Calculated properties

## tantalum tungsten telluride TaWTe$_{8}$ (P422, #89)
DFT (r2SCAN) results
unit cell volume: 300.5 Å³
number of atoms in the cell: 10

## yttrium gold germanide YAuGe (P6$_{3}$mc, #186)
optB86b-vdW results
unit cell volume: 124.2 Å³
number of atoms in the cell: 6